Calculated properties

| crystal | symmetry | method | result |
|---|---|---|---|
| MnTa5 | Cmmm | PET-OMat-S (machine-learned potential) | unit-cell volume (Z = 2) 204.3 Å³ |
| AlLiS2 | R3m | vdW-DF3-opt1 | volume of the unit cell (hexagonal axes) 205.5 Å³; number of formula units Z 3 |
| RhAgSe2 | R3m | PET-OMAD-S (machine-learned potential) | unit cell volume (hexagonal axes, 12 atoms) 226.3 Å³ |
| AgBa2P | R-3m | DFT (PBEsol) | volume of the unit cell (hexagonal axes) 441.5 Å³; number of atoms in the cell 12 |
| InSb | - | DFT (PBE) | unit cell volume 292.2 Å³; number of atoms in the cell 8; volume per atom 36.53 Å³ |
| AuSe | Fmmm | vdW-DF-cx | unit-cell volume (Z = 16) 740.8 Å³ |
| NbO(PO4) | Imm2 | DFT (r2SCAN) | conventional cell volume (14 atoms) 168.1 Å³ |
| MgCd5SeTe5 | P3m1 | PET-OMat-S (machine-learned potential) | unit cell volume (Z = 1) 417.2 Å³ |
| HgMgF4 | P4/mmm | DFT (r2SCAN) | cell volume 72.64 Å³; number of formula units Z 1; volume per atom 12.11 Å³ |
| CrMgRb2H6 | P-3m1 | LAK | volume of the unit cell 159.8 Å³; number of formula units Z 1; volume per atom 15.98 Å³ |
| Co5Ir3Si8 | Cm | MACE-MPA-0 (machine-learned potential) | cell volume 410.3 Å³; number of atoms in the cell 32 |
| cubic GeTe | Fm-3m | DFT (LDA) | cell volume V (Z = 4) 202.9 Å³; volume per atom 25.37 Å³ |
| FeTe | I-4m2 | r2SCAN+rVV10 | volume of the conventional unit cell 110.2 Å³; number of formula units Z 2 |
| BeZnSeTe | P3m1 | MACE-MPA-0 (machine-learned potential) | unit cell volume 93.25 Å³; number of atoms in the cell 4 |
| BiSn2In4 | I4/mmm | DFT (r2SCAN) | unit cell volume (14 atoms) 388.9 Å³; volume per atom 27.78 Å³ |
| ScCoNiSn | F-43m | DFT (r2SCAN) | volume of the unit cell 243.2 Å³; number of atoms in the cell 16 |
| PdFrSe2 | Cmcm | DFT (PBEsol) | unit cell volume 638.5 Å³; number of atoms in the cell 16 |
| Bi4Sn3Ba3 | Pm | DFT (r2SCAN) | cell volume 2308 Å³; number of formula units Z 6; volume per atom 38.46 Å³ |
| body-centered cubic Mg | - | EAM (force field) | unit cell volume (2 atoms) 45.17 Å³; volume per atom 22.59 Å³ |
| ordered Ti2BiSb2.5As0.5 | Amm2 | DFT (LDA) | cell volume V 496.9 Å³; number of atoms in the cell 24; volume per atom 20.70 Å³ |
| CoNiGeSi | P21 | SevenNet-l3i5 (machine-learned potential) | volume of the unit cell 95.84 Å³; number of atoms in the cell 8; volume per atom 11.98 Å³ |
| CsBC5 | P-6m2 | hybrid DFT (HSE06) | volume of the unit cell (Z = 3) 300.5 Å³; volume per atom 14.31 Å³ |
| SnNiCuAg | F-43m | DFT (LDA) | cell volume 229.9 Å³; number of formula units Z 4 |
| SnTi2 | P6_3/mmc | PET-OMAD-S (machine-learned potential) | cell volume V 106.0 Å³; number of formula units Z 2 |
| NaBiSSe | R3m | AM05 | unit-cell volume (hexagonal axes) 308.0 Å³; number of formula units Z 3 |
| MoTiNbN3 | Amm2 | DFT (LDA) | volume of the unit cell (Z = 2) 117.9 Å³; volume per atom 9.821 Å³ |
| CdCaLi4Ge2 | R-3m | DFT (PBEsol) | cell volume V (hexagonal axes, Z = 3) 412.0 Å³ |
| GaNi2AgF8 | Cmmm | r2SCAN+U | conventional cell volume (24 atoms) 294.0 Å³ |
| InZnPtBa | Cm | r2SCAN+SOC | volume of the unit cell 212.7 Å³; number of atoms in the cell 8 |
| zircon-type TiSiO4 | - | PET-OMat-S+D3(BJ) (machine-learned potential) | cell volume (24 atoms) 235.1 Å³; volume per atom 9.796 Å³ |
| Mg3Sc6HfTi2 | Cmmm | HISS+SOC | conventional cell volume 546.3 Å³; number of formula units Z 2; volume per atom 22.76 Å³ |
| Ca3GeSe2S2 | R-3m | r2SCAN+rVV10 | unit cell volume (hexagonal axes) 564.2 Å³; number of formula units Z 3 |